DFT results

| Compound | Symmetry | Method | Result |
|---|---|---|---|
| ordered Ge$_{0.5}$Si$_{0.5}$O$_{2}$ | F222 | r²SCAN | cell volume (24 atoms) 228.8 Å³ |
| willemite-II Si$_{3}$N$_{4}$ | - | GGA-PBE | cell volume 273.1 Å³; number of atoms in the cell 28; volume per atom 9.754 Å³ |
| B2 CdO | - | r²SCAN | cell volume (Z = 1) 24.14 Å³ |
| CsHoCdTe$_{3}$ | Cmcm | r²SCAN | cell volume (24 atoms) 913.7 Å³ |
| olivine Cd$_{2}$GeO$_{4}$ | - | r²SCAN | cell volume 385.0 Å³; number of formula units Z 4; volume per atom 13.75 Å³ |
| MgCdZnTe$_{3}$ | R3m | GGA-PBEsol | cell volume (hexagonal axes, Z = 3) 571.9 Å³ |
| Pd$_{4}$Ge | P2/m | GGA-PBEsol | cell volume (Z = 1) 77.36 Å³ |
| Na2Ag2TiS4 | C222 | WC | cell volume (18 atoms) 409.6 Å³ |
| Sn3GeTe4 | R-3m | r2SCAN+rVV10 | cell volume (hexagonal axes) 1496 Å³; number of atoms in the cell 48; volume per atom 31.16 Å³ |
| Co2ZnSi | P4/mmm | r²SCAN | cell volume 43.60 Å³; number of atoms in the cell 4 |
| CaAuGa | Pnma | r²SCAN | cell volume (12 atoms) 254.2 Å³ |
| BaCu$_{2}$Zn$_{9}$ | I4$_{1}$/amd | r²SCAN | cell volume 771.4 Å³; number of atoms in the cell 48 |